Hf3PtN [Cmcm], neutral N vacancy by r2SCAN → change of the net moment by a vacancy 0.00 μB
half-Heusler PtMgSb, neutral V_Sb defect by r2SCAN → change of the net moment by a vacancy 0.00 μB
Ni2NdSi2 [I4/mmm, No. 139], neutral V_Ni defect by r2SCAN (remark: 4f moments left out) → change of the net moment by a vacancy 0.00 μB
CoNa4O3 [Cc, No. 9], neutral V_O defect by r²SCAN+U → change of the net moment by a vacancy 0.00 μB
wurtzite-stannite HgCu2SiS4, neutral V_S defect by r²SCAN+rVV10 → change of the net moment by a vacancy 0.00 μB
Ag2Ru2O7 [Fd-3m], neutral O vacancy by r2SCAN → change of the net moment by a vacancy 0.64 μB
GaTi2C MAX phase, neutral V_Ga defect by r2SCAN → change of the net moment by a vacancy 0.00 μB
CsSbTeO6 [Imma, No. 74], neutral V_O defect by HSE06 → change of the net moment by a vacancy 0.00 μB
PbSb2O6-type CaSb2O6, neutral V_O defect by r2SCAN → change of the net moment by a vacancy 0.00 μB
PdNiV2Ti4 [Pmmm, No. 47], neutral Vac_Ti defect by r2SCAN → change of the net moment by a vacancy 0.00 μB
ScCuSrS3 [Cmcm, No. 63], neutral V_S defect by r2SCAN → change of the net moment by a vacancy 0.00 μB
Mg3AsN [Imma], neutral N vacancy by r2SCAN → change of the net moment by a vacancy 0.00 μB